{"formula": "theta-Al2O3", "sg": "C2/m", "xc": "r2SCAN", "formation energy [eV per atom]": -3.3, "experiment": "Al2O3 (phase not stated): formation enthalpy -1676 kJ/mol (298.15 K)"}
{"formula": "RbAlF₄", "sg": "No. 59", "xc": "r2SCAN", "Eg (r2SCAN, no SOC) [eV]": 8.24}
{"formula": "Sc₂RhAl", "sg": "No. 216", "xc": "r2SCAN with spin–orbit coupling", "spin-orbit split-off energy [eV]": 0.060, "magnitude of the valence-band spin splitting [meV]": 0.00, "CB spin splitting [meV]": 9}
{"formula": "Y₄Al₂O₉", "sg": "No. 14", "case": "holes", "xc": "r2SCAN with spin–orbit coupling", "remark": "The holes are so heavy that they may hop rather than move in bands, which the calculation assumes", "max. power factor/τ (T = 300 K) [×10¹⁰ W/(m K² s)]": 7.2, "max. power factor/τ (T = 600 K) [×10¹⁰ W/(m K² s)]": 7.6, "max. power factor/τ (T = 900 K) [×10¹⁰ W/(m K² s)]": 7.1}